r²SCAN predicts that monoclinic Sr₃Sc₃Sb₄ (Cm) (remark: the magnetic order is undecided) has a net moment of 1.0 μB per formula unit.